Calculated properties

At the r2SCAN level, Mg2AgGa2 (P4/mbm) shows a shear modulus μ of 27.0 GPa, a Young modulus of 71.2 GPa, a negative ratio of transverse to axial strain of 0.32, a crystal density of 5.23 g/cm³, a bulk modulus of elasticity of 64.3 GPa and a universal elastic anisotropy index of 0.66.

At the r2SCAN level, CuGe12Si16P3 (P1) shows a shear modulus μ of 62 GPa and a Young modulus of 149 GPa.

According to r2SCAN, Mn2Ni5Ge (P4/mmm) has a shear modulus μ of 79 GPa and a Young modulus of 206 GPa.

At the r2SCAN level, skutterudite NdOs4Sb12 shows a shear modulus μ of 60.2 GPa, a Young modulus of 153 GPa, a negative ratio of transverse to axial strain of 0.27, a crystal density of 9.58 g/cm³, a bulk modulus of elasticity of 110 GPa and a universal elastic anisotropy index of 0.40.